Calculated properties

[hybrid DFT (HSE06)] ordered Hf0.5Zr0.5O2 (Pc), oxygen self-interstitial neighboring the oxygen self-interstitial, ordered alloy phase (remark: O_i–O_i(-4) may not be converged): μ_spin(q = -4) = 0 μ_B
[hybrid DFT (HSE06)] AlN, yttrium substituting for aluminum neighboring zinc substituting for aluminum: μ_spin(q = +1) = 2 μ_B, μ_spin(q = 0) = 1 μ_B, μ_spin(q = -1) = 0 μ_B
[hybrid DFT (HSE06)] GaN, lithium substituting for gallium: μ_spin(q = 0) = 2 μ_B, μ_spin(q = -1) = 1 μ_B, μ_spin(q = -2) = 0 μ_B
[hybrid DFT (HSE06)] hexagonal BN, boron on the nitrogen site neighboring hydrogen at an interstitial site: μ_spin(q = +1) = 0 μ_B, μ_spin(q = 0) = 1 μ_B, μ_spin(q = -1) = 0 μ_B
[hybrid DFT (HSE06)] α-quartz SiO2, arsenic substituting for silicon neighboring carbon substituting for oxygen (remark: As_Si–C_O can rearrange into a lower defect; the host may rearrange around As_Si–C_O(+2)): μ_spin(q = +2) = 1 μ_B
[hybrid DFT (HSE06)] rutile SnO2 (P42/mnm), vacancy of O next to interstitial H (remark: the atom fills the vacancy): μ_spin(q = +1) = 0 μ_B
[hybrid DFT (HSE06)] GaAs, oxygen substituting for arsenic neighboring selenium substituting for arsenic (remark: the host may rearrange around O_As–Se_As(0)): μ_spin(q = 0) = 0 μ_B
[hybrid DFT (HSE06)] GaP, sulfur substituting for phosphorus neighboring hydrogen at an interstitial site: μ_spin(q = +2) = 0 μ_B, μ_spin(q = 0) = 0 μ_B
[hybrid DFT (HSE06)] ZrSiO4 (I41/amd), phosphorus substituting for silicon: μ_spin(q = +1) = 0 μ_B, μ_spin(q = -1) = 0 μ_B
[hybrid DFT (HSE06)] sapphire (Al2O3), magnesium substituting for aluminum neighboring titanium substituting for aluminum: μ_spin(q = +1) = 1 μ_B, μ_spin(q = 0) = 0 μ_B, μ_spin(q = -1) = 1 μ_B, μ_spin(q = -2) = 2 μ_B
[hybrid DFT (HSE06)] baddeleyite-type HfO2, magnesium substituting for hafnium neighboring tungsten substituting for hafnium (remark: the host may rearrange around Mg_Hf–W_Hf(+2)): μ_spin(q = +2) = 0 μ_B
[hybrid DFT (HSE06)] A-type La2O3, nitrogen substituting for oxygen neighboring the lanthanum vacancy: μ_spin(q = +2) = 0 μ_B, μ_spin(q = +1) = 1 μ_B, μ_spin(q = -3) = 1 μ_B, μ_spin(q = -4) = 0 μ_B
[hybrid DFT (HSE06)] ZnO, magnesium substituting for zinc neighboring the zinc vacancy: μ_spin(q = +1) = 3 μ_B, μ_spin(q = 0) = 2 μ_B, μ_spin(q = -1) = 1 μ_B, μ_spin(q = -2) = 0 μ_B
[hybrid DFT (HSE06)] rhombohedral LaAlO3, fluorine substituting for oxygen neighboring the aluminum vacancy (remark: the host may rearrange around F_O–v_Al(+1); a level of F_O–v_Al may be missing): μ_spin(q = +1) = 1 μ_B
[hybrid DFT (HSE06)] InGaZnO4 (P2/m), Si on Ga's site next to a vacancy of Zn, an ordered alloy (remark: the host may rearrange around Si_Ga–v_Zn(+2); a lower state of Si_Ga–v_Zn(+2) may be missing): μ_spin(q = +2) = 1 μ_B
[hybrid DFT (HSE06)] cubic BAs, silicon substituting for boron neighboring the boron vacancy: μ_spin(q = 0) = 2 μ_B, μ_spin(q = -1) = 1 μ_B, μ_spin(q = -2) = 0 μ_B